Computed values

We ran r2SCAN on ThCr2Si2-type Rh2SrAs2 and found that its cell volume V (Z = 2) is 199.2 Å³.
We ran MACE-MPA-0+D3(BJ) (machine-learned potential) on monoclinic InSiTe3 (C2/m, no. 12) and found that its unit cell volume is 616.1 Å³, its number of formula units Z is 4 and its volume per atom is 30.81 Å³.
When rhombohedral zinc orthovanadate (Zn3V2O8) (R-3m, no. 166) is calculated with r2SCAN, the unit-cell volume (hexagonal axes) is 430.2 Å³ and the number of atoms in the cell is 39.
When Co3Zn3Ge4 (Im-3m) is calculated with r2SCAN, the unit cell volume (40 atoms) is 574.4 Å³.